First-principles data

crystal; space group; system; functional; remark; peak electron drift velocity [10⁷ cm/s]; field required for 90% of maximum electron velocity [kV/cm]; electron peak-velocity field [kV/cm]; drop in electron drift velocity from its peak to its value at twice the peak field [%]; electron drift velocity at 100 kV/cm [10⁷ cm/s]; ensemble-averaged electron energy at a field strength of 100 kV/cm [eV]
Ga1 In1 Se3; Cc; bands: hse06, direction: fastest, kelvin: 300, field: 100, length: 50, alpha: 0.43; ensemble Monte Carlo (on r2SCAN's valleys corrected by HSE06, with an input set by hand); with an input chosen by hand; 1.39; 19; 25; 28; 0.79; 0.694